First-principles data

Formula & Space group & Theory & Remark & Result \\
\hline
In$_{2}$PtBa$_{3}$ & C2/c & r²SCAN & - & unit-cell volume (Z = 4) 898.1 Å³ \\
PbMn$_{2}$BaGe & Cmcm & MACE-MPA-0 (machine-learned potential) & not the ground state & unit-cell volume 493.5 Å³; number of atoms in the cell 20 \\
shimazakiite-4O (Ca$_{2}$B$_{2}$O$_{5}$) & - & r²SCAN & - & unit-cell volume 432.0 Å³; number of atoms in the cell 36; volume per atom 12.00 Å³ \\
MgZn$_{3}$O & Pm$\bar{3}$m & GGA-PBEsol & - & unit-cell volume (Z = 1) 76.24 Å³ \\
CoAg$_{3}$ & Imm2 & WC & - & unit-cell volume 123.9 Å³; number of formula units Z 2 \\
HfZnN$_{2}$ & P3m1 & SevenNet-0 (machine-learned potential) & - & unit-cell volume (4 atoms) 49.22 Å³ \\
Ni$_{2}$ScSb$_{2}$ & P4/nmm & r²SCAN & - & unit-cell volume (10 atoms) 187.2 Å³ \\
LiWO$_{3}$(OH)·H$_{2}$O & P2$_{1}$ & r²SCAN+rVV10 & - & unit-cell volume 183.8 Å³; number of atoms in the cell 20 \\
Pt$_{8}$Zr & I4/mmm & r²SCAN+SOC & - & unit-cell volume (Z = 2) 282.7 Å³ \\
Ni$_{2}$FeAg$_{3}$O$_{6}$ & C2/m & PBE+U & - & unit-cell volume 275.5 Å³; number of formula units Z 2 \\
Hg2Zn4S3Te3 & P3m1 & GGA-PBEsol & - & unit-cell volume (Z = 1) 305.3 Å³ \\
Rh$_{3}$Ti$_{4}$ & I4/mmm & r²SCAN-L & - & unit-cell volume (14 atoms) 212.0 Å³ \\
TaO$_{5}$N & P$\bar{4}$2$_{1}$m & r²SCAN+rVV10 & - & unit-cell volume (14 atoms) 198.2 Å³ \\
tetragonal AuCsI$_{3}$ perovskite & I4/mmm & BEEF-vdW & - & unit-cell volume 933.6 Å³; number of formula units Z 4; volume per atom 46.68 Å³ \\
Ga$_{3}$In$_{3}$PSb$_{5}$ & Pm & r²SCAN & - & unit-cell volume (Z = 1) 364.0 Å³ \\
MoSnS$_{4}$ & R3m & r²SCAN+D3(BJ) & - & unit-cell volume (hexagonal axes) 362.4 Å³; number of formula units Z 3 \\
SiGe & C2/m & GGA-PBEsol & - & unit-cell volume 340.0 Å³; number of formula units Z 8 \\
AlCsH$_{2}$ & Cmcm & r²SCAN & - & unit-cell volume (Z = 4) 382.6 Å³; volume per atom 23.91 Å³ \\
MnCr$_{3}$W$_{2}$ & R$\bar{3}$m & r²SCAN & - & unit-cell volume (hexagonal axes, Z = 3) 233.5 Å³; volume per atom 12.97 Å³ \\
In$_{5}$Sb$_{3}$Te$_{3}$ & Pmm2 & GGA-PBEsol & - & unit-cell volume 390.5 Å³; number of atoms in the cell 11 \\
TaSi$_{4}$C$_{5}$ & R3m & GFN1-xTB (tight binding) & - & unit-cell volume (hexagonal axes, 30 atoms) 353.3 Å³; volume per atom 11.78 Å³ \\
InAsTe$_{3}$ & R3m & HSEsol & - & unit-cell volume (hexagonal axes, 15 atoms) 433.9 Å³; volume per atom 28.93 Å³ \\
Au$_{5}$Pd$_{3}$ & I4/mmm & PET-OMat-S (machine-learned potential) & - & unit-cell volume (Z = 2) 269.9 Å³ \\
Ga$_{3}$NiLa$_{2}$ & Pmm2 & PET-OMat-S (machine-learned potential) & - & unit-cell volume 135.4 Å³; number of atoms in the cell 6; volume per atom 22.57 Å³ \\
FeGe & C2/m & r²SCAN & - & unit-cell volume 227.2 Å³; number of atoms in the cell 16 \\
Ag$_{24}$BiO$_{32}$P$_{7}$ & I23 & r²SCANh & - & unit-cell volume (128 atoms) 1773 Å³ \\
Al$_{2}$WZr$_{2}$ & P4/mbm & HSE & - & unit-cell volume (10 atoms) 183.8 Å³ \\
Mg$_{4}$CN$_{4}$ & Pnma & r²SCAN & - & unit-cell volume 400.7 Å³; number of formula units Z 4 \\
GdI4 & C2/m & r²SCAN & - & unit-cell volume 1244 Å³; number of atoms in the cell 20 \\
Ru$_{2}$LiSi$_{2}$ & I4/mmm & GGA-PBE & - & unit-cell volume (Z = 2) 159.1 Å³ \\
In$_{3}$Cu$_{3}$Pd$_{4}$Ni$_{2}$ & P3m1 & PET-OMat-S (machine-learned potential) & - & unit-cell volume (12 atoms) 181.2 Å³ \\
C$_{28}$H$_{26}$Ge$_{2}$ & P$\bar{1}$ & r²SCAN+D3(BJ) & - & unit-cell volume 584.0 Å³; number of atoms in the cell 56; volume per atom 10.43 Å³ \\